Simulation summary

LaCuTeS [P2₁/c], Cu_La, under the most favorable growth conditions for the defect
functional: r²SCAN with HSE06 band edges
remark: further charges may be stable
formation energy for EF in the middle of the band gap: 1.05 eV

CuAlTeS [I2₁2₁2₁], (101) face, Cu-terminated, with S beneath, from the bulk band edges
functional: DFT-HSE06
surface electron affinity (EA): 3.9 eV

Hg₂CdTe₃ [Cc]
functional: HSE06 + spin-orbit coupling
intrinsic Seebeck coefficient at 300 K: -246 μV/K
intrinsic Seebeck coefficient at 600 K: -136 μV/K
intrinsic Seebeck coefficient at 900 K: -103 μV/K

Ag₂SiS₃ [P2₁/c], Zn_Ag (3-fold site), on 1 of 8 sublattice sites
functional: DFT-HSE06
calculated width of the largest electronic gap close to EF: 2.248 eV
calculated E_LUMO − E_HOMO: 0.000 eV

Pt₅NiAg₄ [P4/mmm]
functional: WC
cell volume per atom: 15 Å³ per atom

GdSeI [Pmmn]
functional: r²SCAN+rVV10
mean net atomic charge of Gd from Bader analysis: 1.87 e
mean net atomic charge of Se from Bader analysis: -1.24 e
mean net atomic charge of I from Bader analysis: -0.63 e

TbNi(SO4)(OH)3 [P212121]
functional: r²SCAN+U
effective density of states at the valence band edge at 300 K: 3.4e+20 cm⁻³
energy separation to the next valence band of the same spin: 0.00 eV
energy distance to the opposite-spin VBM: 0.75 eV

ordered BaTe₀.₇₅Se₀.₂₅ [Pm3̄m], using the Ba₄PoTe₃ cell parameters
functional: r²SCAN+D3(BJ)
wavenumber of the lowest-lying optical phonon at the Brillouin zone centre (negative if imaginary): 42.31 1/cm
average high-frequency dielectric constant: 5.079
n_avg (long-wavelength limit, mean over directions): 2.254
double refraction (ne − no): 0.000

Ca₃C₃Se [P1], temp. 300 K
functional: DFT-r2SCAN
median mean free path of heat carriers: 16 nm
median group velocity of heat-carrying phonons: 3.7 km/s
median phonon lifetime (heat-carrying modes): 4.0 ps

YMgNi₁₇ [R3m]
functional: DFT-r2SCAN
D(EF): 0.98 per eV per atom

Sc₄NCl₆ [Pbam]
functional: DFT-r2SCAN
principal component of the electric field gradient at the nitrogen site: 0.69 ×10²¹ V/m²
N-site field-gradient asymmetry parameter: 0.82
absolute value of eQV_zz/h at the nitrogen nucleus: 0.339 MHz
highest ν_NQR(N): 0.324 MHz

Ni2MnSi [Fm-3m]
functional: DFT-r2SCAN
net magnetic moment μ: 1.1 μ_B/atom

AlB₂P₃ [P6₃mc]
functional: MS-B86bl
calculated direct band gap: 1.506 eV

CaCoTeO₆ [Cc]
functional: r²SCAN+U
me*: 30.00 m_e

baria, O vacancy hopping, rock-salt, q=+2
functional: DFT-HSE06
remark: not checked against measurements
1NN hop barrier (d = 3.92 Å): 0.89 eV

CaZnSi₃O₈ [P1̄], valence-band holes
functional: r²SCAN + spin-orbit coupling
remark: The holes are so heavy that they may hop rather than move in bands, which the calculation assumes
600 K Seebeck coefficient when doped to 1e+18 carriers per cubic centimeter: 774 μV/K
600 K Seebeck coefficient when doped to 1e+19 carriers per cubic centimeter: 576 μV/K
600 K Seebeck coefficient when doped to 1e+20 carriers per cubic centimeter: 377 μV/K
600 K Seebeck coefficient when doped to 1e+21 carriers per cubic centimeter: 177 μV/K